DFT results

body-centered tetragonal In; rVV10; bulk modulus 34 GPa; vs experiment: bulk modulus = 41.1 GPa (tetragonal, 298 K)
Sr5Ni2Pd11 in R-3m; r2SCAN; bulk modulus 96 GPa
Cd1 Ga4 S7 in C2/c; MACE-MPA-0 (machine-learned potential); bulk modulus 45 GPa
La1 Ru1 Sn1 in C2/m; r2SCAN; bulk modulus 76 GPa
Bi1 Ca2 F1 in P21/c; r2SCAN+rVV10; bulk modulus 44 GPa
Ca1 La1 Ni4 Si2 in P-6m2; r2SCAN; bulk modulus 98 GPa
CaPd5Si in P4/mmm; r2SCAN; bulk modulus 132 GPa
Ca1 Cd1 Cs2 Sb2 in P-4m2; PBEsol; bulk modulus 19 GPa
Ba1 La1 O6 Ta1 V1 in Pc; r2SCAN+U; bulk modulus 148 GPa
H6 Na2 O6 Zr1 in R-3; r2SCAN+rVV10; bulk modulus 37 GPa
B4 Cd1 Hf3 in R-3m; r2SCAN; bulk modulus 172 GPa
Ga2 Ge1 Te2 in P-3m1; r2SCAN+rVV10; bulk modulus 30 GPa
Ca1 Fe1 O7 P2 in P-1; r2SCAN+U; bulk modulus 82 GPa
Al1 As1 Ga2 In1 Sb3 in P1; MACE-MPA-0 (machine-learned potential); bulk modulus 49 GPa
YHfTiIr2 in I-4m2; r2SCAN; bulk modulus 151 GPa
La1 Mg3 P3 in R-3; r2SCAN; bulk modulus 63 GPa
Fe6 Ge6 Ti1 in P6/mmm; r2SCAN; bulk modulus 142 GPa
K1 Sb1 Zn1 in P4/nmm; r2SCAN+rVV10; bulk modulus 29 GPa
Bi1 In1 Ni3 in P-6m2; PET-OMat-S (machine-learned potential); bulk modulus 111 GPa
Al1 Ga1 Mn2 Rh4 in P4/mmm; r2SCAN; bulk modulus 199 GPa
Cs2 H9 Ni3 Rb1 in R-3m; PBEsol; bulk modulus 38 GPa
Al1 As1 O3 in R-3; r2SCAN+rVV10; bulk modulus 57 GPa
Al2 Mg1 Pd1 Sc4 in R-3m; r2SCAN; bulk modulus 80 GPa
Al5 Ga1 In1 Sb7 in R3m; PET-OMAD-S (machine-learned potential); bulk modulus 49 GPa